compound & symmetry & theory & remark & result \\
\hline
rhombohedral BaRh12Si6 (barium rhodium silicide) & R-3m, rhombohedral & r2SCAN & metallic, and in good metals electrons carry most of the heat & B/G 2.50; vl 5.36 km/s; speed of sound (transverse waves) 2.74 km/s; vm 3.07 km/s; Debye temperature TD 367 K; minimum lattice thermal conductivity κ_min 0.97 W/(m K) \\
monoclinic InAlS3 (indium aluminum sulfide) & P2_1/m, monoclinic & r2SCAN+rVV10 & - & Al quadrupolar coupling constant CQ (absolute value) 1.24 MHz; position of the highest-frequency peak in the aluminum NQR spectrum 0.372 MHz \\